Q: What does GGA-PBEsol give for Ag₂Cl₅KNa₂ in I4/mmm, #139 (remark: without LO-TO splitting)?
A: The highest phonon wavenumber at q = 0 (without LO–TO splitting) is 258 cm^-1.

Task: estimate the r²SCAN result for AlO₃Rh in R3̄, #148 (remark: without LO-TO splitting).
Answer: highest phonon wavenumber at q = 0 (without LO–TO splitting) 716 cm^-1

Q: What does GGA-PBE give for ordered Hg₀.₅Zn₀.₅S in P3m1, #156 (remark: without LO-TO splitting)?
A: The highest phonon wavenumber at q = 0 (without LO–TO splitting) is 308 cm^-1.

In the lab, BeO (P63mc) shows a highest zone-centre phonon of 1097 cm⁻¹ (bromellite, Raman).
Task: estimate the GGA-PBEsol result for bromellite (BeO) (remark: without LO-TO splitting).
Answer: highest phonon wavenumber at q = 0 (without LO–TO splitting) 879 cm^-1